Simulation summary

DFT-r2SCAN gives TaSiAs (P4/nmm) a compression modulus of 169 GPa. DFT (LDA) predicts that vanadium(IV) sulfide (VS2) (P6_3/mmc) (using the NbS2 cell parameters) has a magnetic moment per atom of 0.13 μB/atom.